Calculated properties

When NiAg₂Cu₃ (P2/m, No. 10) is calculated with DFT-HSE06, the unit cell volume (Z = 1) is 81.80 Å³. When La2MnSiO6 (P4/mmm) is calculated with DFT-PBEsol, the volume of the conventional unit cell is 109.9 Å³ and the number of atoms in the cell is 10. When ZrCrN₂ (P4/mmm, No. 123) is calculated with DFT (LDA), the unit cell volume is 41.16 Å³ and the number of atoms in the cell is 4. We ran SevenNet-0+D3(BJ) (machine-learned potential) on NbSe2H (R3m) and found that its unit cell volume (hexagonal axes) is 219.0 Å³ and its number of atoms in the cell is 12. We ran DFT-HSE06 on Cu2SnTe3 (Imm2) and found that its volume of the conventional unit cell is 348.0 Å³ and its number of formula units Z is 2. When Nb₁₅Fe₁₆Sb₁₆ (P-42m, No. 111) is calculated with DFT-r2SCAN, the unit cell volume is 835.2 Å³ and the number of formula units Z is 1. When RuTa₂N₂ (I4/mmm, No. 139) is calculated with DFT-r2SCAN, the unit-cell volume is 114.5 Å³ and the number of atoms in the cell is 10. We ran DFT-PBE on InGaAl2O6 (R3) and found that its conventional cell volume (hexagonal axes) is 303.9 Å³ and its number of atoms in the cell is 30. We ran r2SCAN+U on MgMn₈Si₁₀O₃₀ (P1, No. 1) and found that its cell volume V is 566.4 Å³ and its number of atoms in the cell is 49. When Rb₄ThSe₄ (P-1, No. 2) is calculated with DFT-PBEsol, the volume of the unit cell (Z = 1) is 353.2 Å³. We ran DFT-PBEsol on KLaTi₂O₆ (C2/m, No. 12) and found that its unit cell volume (20 atoms) is 333.1 Å³ and its volume per atom is 16.65 Å³. When Ba3NAs (Pm-3m) is calculated with DFT (LDA), the cell volume V is 150.3 Å³, the number of formula units Z is 1 and the volume per atom is 30.07 Å³. We ran DFT-r2SCAN on CePu₂PN₅ (I4/mcm, No. 140) and found that its unit-cell volume (36 atoms) is 465.8 Å³. We ran r2SCAN+rVV10 on C₁₃H₁₀ClNO₃S (P-1, No. 2) and found that its cell volume V (Z = 2) is 582.3 Å³ and its volume per atom is 10.04 Å³. When TlPbI₃ (Cmcm, No. 63) is calculated with vdW-DF3-opt2, the conventional cell volume is 812.6 Å³, the number of atoms in the cell is 20 and the volume per atom is 40.63 Å³. We ran r2SCAN+rVV10 on Hf₂NCl₂ (P-3m1, No. 164) and found that its cell volume V (5 atoms) is 86.45 Å³ and its volume per atom is 17.29 Å³. We ran r2SCAN+SOC on Ca₂Pt₂Hg (Immm, No. 71) and found that its conventional cell volume is 221.4 Å³ and its number of atoms in the cell is 10. When GaSb (Pa-3, No. 205) is calculated with DFT-PBEsol, the volume of the conventional unit cell is 416.1 Å³ and the number of atoms in the cell is 16. When KLiF₂ (C2/m, No. 12) is calculated with DFT-HSE06, the unit-cell volume is 352.4 Å³ and the number of atoms in the cell is 24. We ran SevenNet-0 (machine-learned potential) on CaTi₂Sn₂ (P4/nmm, No. 129) and found that its unit-cell volume (Z = 2) is 251.1 Å³. When LaPtGe₂Sn (I4mm, No. 107) is calculated with SevenNet-l3i5 (machine-learned potential), the cell volume is 225.7 Å³ and the number of atoms in the cell is 10. When Hf₂ZrSe₆ (P-3m1, No. 164) is calculated with r2SCAN+D4, the cell volume is 232.5 Å³ and the number of atoms in the cell is 9. When Nb₂Se₃ (P2₁/m, No. 11) is calculated with GFN1-xTB (tight binding), the unit cell volume (Z = 2) is 181.7 Å³. We ran DFT-PBEsol on SbO2 (I41/amd) and found that its unit cell volume is 184.3 Å³ and its number of atoms in the cell is 12.